crystal	space group	theory	energy of mixing ΔE_mix (reference states: RbIBr₂ and RbICl₂, both in space group R-3m) [meV atom⁻¹]
Rb₂I₂Br₃Cl	R3m	RPA@r2SCAN	2.921